Simulation summary

Compound	Symmetry	System	Method	Remark	Result
R-3 ZnGeO3(0001) on P42/mbc SeO2(100)	-	-	r2SCAN+rVV10 with HSE06 band edges	-	valence band offset Ev(ZnGeO3) − Ev(SeO2) 2.47 eV; conduction band offset Ec(ZnGeO3) − Ec(SeO2) 1.91 eV
Rb2TlRhF6	Fm-3m	-	r2SCAN shifted to the HSE06 gap	-	optical absorption edge at 10 μm⁻¹ (direct transitions only) 5.28 eV; α_dir(589 nm) 0.00 per μm; ideal PCE at 0.5 μm absorber thickness (direct transitions only) 0.0 %
Zn2(O2)F4	C2/m	-	r2SCAN+rVV10	-	shortest O–O bond length 1.21 Å; distance between the nearest zinc and fluorine atoms 2.03 Å
Ba2TeSe2	I4/mmm	N-on-Se substitution, in the growth that favours it most	r2SCAN+rVV10 with HSE06 band edges	-	defect formation enthalpy with the Fermi energy at midgap 3.82 eV
Zr4S7Se	Cm	sheet, 1 layer	rVV10	-	surface ionization potential (IP) 6.43 eV
CdSnZn2Te4	Fmm2	-	DFT-PBEsol	-	average volume per atom 33.3 Å^3/atom
LaTiTaO6	Pna21	-	DFT (r2SCAN)	signs depend on the cell's orientation	piezo coefficient d15 2.7 pC/N; piezo coefficient d24 -0.6 pC/N; piezo coefficient d31 -0.6 pC/N; piezo coefficient d32 -4.3 pC/N; piezo coefficient d33 10.9 pC/N
Cu(111) on monoclinic HfO2(10-1)	-	-	r2SCAN+rVV10	this method failed a lab check: work of separation	interface separation energy 1.14 J/m2
LaI2Br	Cmcm	-	r2SCAN+rVV10	-	electric field gradient Vzz at La -5.70 ×10²¹ V/m²; (Vxx − Vyy)/Vzz at the La site 0.17; La NQCC (absolute value) 28.4 MHz; highest-frequency La NQR line 6.06 MHz; electric field gradient Vzz at I -8.32 ×10²¹ V/m²; (Vxx − Vyy)/Vzz at the I site 0.90
Sr3Zn3In2	Cmcm	-	DFT (r2SCAN)	-	electric field gradient Vzz at In -8.19 ×10²¹ V/m²; (Vxx − Vyy)/Vzz at the In site 1; In NQCC (absolute value) 153 MHz; highest-frequency In NQR line 23.3 MHz
paolovite (Pd2Sn)	-	-	DFT (r2SCAN)	-	electronic density of states N(EF) with SO coupling 0.36 per eV per atom
BeTe	R-3m	at 600 K	r2SCAN+rVV10	-	v_median of heat carriers along the axis of largest κ 2.0 km/s; median lifetime of heat-carrying phonons along the direction of highest thermal conductivity 12 ps
BiCoO(PO4)	P21/c	at 300 K	r2SCAN+U	-	phonon thermal conductivity in the a direction inside one 100 nm grain 1.7 W/mK; b-axis κph within one 100 nm crystallite 1.6 W/mK; lattice thermal conductivity along the c axis within a single 100 nm grain 1.8 W/mK
Nb4CoIr3	I4/mmm	-	hybrid DFT (HSE06)	-	DOS near EF (about ±0.4 eV) 0.698 states/eV per atom; frequency of the highest optical mode at Γ in the computed cell 261.9 1/cm; energy of mixing ΔE_mix (reference states: NbIr and NbCo, both in space group P4/mmm) 10.78 meV/atom
ZrP2S7	Fddd	(1 0 1) slab, S termination above S, from the bulk band edges	r2SCAN+rVV10	-	conduction band minimum below the vacuum level 4.58 eV
YNb4C5	C2/m	-	DFT (r2SCAN)	-	average volume per atom 12.0 Å^3/atom
K2Be2PAs	P-6m2	-	PET-OMat-S (machine-learned potential)	without LO-TO splitting	maximum zone-center phonon frequency (no LO-TO splitting) 572 1/cm
Ag2AuSiS4	I-42m	-	DFT (r2SCAN)	-	lightness (L*) 46; a* 3; CIELAB b* (+ yellow, − blue) -13; C* value in CIELAB color space 13
double perovskite Ca3OsO6	-	-	DFT (r2SCAN)	-	dE_g/dP -2.8 meV/GPa; calculated volumetric deformation potential of the energy gap 0.36 eV; calculated logarithmic volume derivative of the minimum direct bandgap 0.30 eV; normalized volume derivative of the magnetic moment, (V/M)(dM/dV) 0.13; bulk modulus under hydrostatic loading 130 GPa
BaGeP	P21/m	-	r2SCAN+rVV10	-	Ba 5d contribution to N(EF) in states per eV per Ba atom 0.22; Ge 4s contribution to N(EF) in states per eV per Ge atom 0.057; Ge 4p contribution to N(EF) in states per eV per Ge atom 0.38; P 3p contribution to N(EF) in states per eV per P atom 0.51
TaVCr	Cmcm	-	DFT-PBEsol	-	average volume per atom 14.1 Å^3/atom
NbTeSe	P3m1	no spin	r2SCAN+D4	-	formation energy -0.73 eV/atom
Na4SnSe4	P-421c	-	DFT (r2SCAN)	-	powder d_eff 9.50 pm/V; maximum second-order NLO coefficient d for co-polarized fundamental and SH waves 13.0 pm/V; nonlinear optical Miller delta δM 0.232 pm/V
K(HF)(H2PO4)	P21/c	-	DFT (r2SCAN)	-	distance between the nearest hydrogen and oxygen atoms 1.01 Å; distance between the nearest hydrogen and fluorine atoms 1.02 Å; distance between the nearest phosphorus and oxygen atoms 1.51 Å; distance between the nearest potassium and fluorine atoms 2.63 Å